First-principles data

* C6H4CuN4O2 [P21/c]: r2SCAN+rVV10 electron DOS effective mass 12 m_0, CB effective density of states at 300 K 1e+21 per cm³, spacing of the two lowest conduction bands in the spin channel of the CBM 0.10 eV, hole mass 49 m_0, density-of-states mass md* for holes 14 m_0, effective density of states in the valence band at 300 K 1.4e+21 per cm³
* Rb3Nd2HoTe6 [C2/m, #12]: r2SCAN+rVV10 electron DOS effective mass 1.3 m_0, CB effective density of states at 300 K 3.9e+19 per cm³, energy of the next conduction band above the lowest one 0.19 eV, hole mass 0.54 m_0, density-of-states mass md* for holes 1.0 m_0, effective density of states in the valence band at 300 K 2.7e+19 per cm³
* Ca2Ir3O8 [C2/m, #12]: r2SCAN electron DOS effective mass 5.4 m_0, CB effective density of states at 300 K 3.1e+20 per cm³, spacing of the two lowest conduction bands in the spin channel of the CBM 0.07 eV, hole mass 4.5 m_0, density-of-states mass md* for holes 7.8 m_0, effective density of states in the valence band at 300 K 5.5e+20 per cm³
* Rb2AgInBr6 [P21/c, #14]: r2SCAN+rVV10 electron DOS effective mass 0.37 m_0, CB effective density of states at 300 K 5.7e+18 per cm³, energy of the next conduction band above the lowest one 1.63 eV, hole mass 0.99 m_0, density-of-states mass md* for holes 3.3 m_0, effective density of states in the valence band at 300 K 1.5e+20 per cm³
* BaTiSiO5 [C2/c, #15]: r2SCAN electron DOS effective mass 6.3 m_0, CB effective density of states at 300 K 4e+20 per cm³, energy of the next conduction band above the lowest one 0.12 eV, hole mass 2.1 m_0, density-of-states mass md* for holes 5.2 m_0, effective density of states in the valence band at 300 K 3e+20 per cm³
* LaOS [Cmce]: r2SCAN electron DOS effective mass 4.4 m_0, CB effective density of states at 300 K 2.3e+20 per cm³, energy of the next conduction band above the lowest one 0.00 eV, hole mass 0.87 m_0, density-of-states mass md* for holes 2.0 m_0, effective density of states in the valence band at 300 K 7.1e+19 per cm³
* CsSrYBr6 [P-31c]: r2SCAN+rVV10 electron DOS effective mass 14 m_0, CB effective density of states at 300 K 1.3e+21 per cm³, energy of the next conduction band above the lowest one 0.00 eV, hole mass 9.2 m_0, density-of-states mass md* for holes 15 m_0, effective density of states in the valence band at 300 K 1.5e+21 per cm³
* La3Al5O12 [Ia-3d, #230]: r2SCAN electron DOS effective mass 1.2 m_0, CB effective density of states at 300 K 3.3e+19 per cm³, energy of the next conduction band above the lowest one 0.18 eV, hole mass 2.3 m_0, density-of-states mass md* for holes 2.1 m_0, effective density of states in the valence band at 300 K 7.9e+19 per cm³
* C12H12B2F4N4O [P21]: r2SCAN+rVV10 electron DOS effective mass 8.2 m_0, CB effective density of states at 300 K 5.9e+20 per cm³, energy of the next conduction band above the lowest one 0.01 eV, hole mass 6.6 m_0, density-of-states mass md* for holes 7.6 m_0, effective density of states in the valence band at 300 K 5.3e+20 per cm³
* CrTi2F9 [C2, #5]: r2SCAN+U electron DOS effective mass 3.2 m_0, CB effective density of states at 300 K 1.4e+20 per cm³, spacing of the two lowest conduction bands in the spin channel of the CBM 0.13 eV, E_CBM(opposite spin) − E_CBM 0.06 eV, hole mass 11 m_0, density-of-states mass md* for holes 13 m_0
* InAlW2O8 [P-3m1]: r2SCAN+U electron DOS effective mass 10 m_0, CB effective density of states at 300 K 8.2e+20 per cm³, energy of the next conduction band above the lowest one 0.00 eV, hole mass 4.8 m_0, density-of-states mass md* for holes 7.6 m_0, effective density of states in the valence band at 300 K 5.3e+20 per cm³
* KSr2AcTe4 [P2/m, #10]: r2SCAN+rVV10 electron DOS effective mass 0.64 m_0, CB effective density of states at 300 K 1.3e+19 per cm³, energy of the next conduction band above the lowest one 1.62 eV, hole mass 0.87 m_0, density-of-states mass md* for holes 1.2 m_0, effective density of states in the valence band at 300 K 3.1e+19 per cm³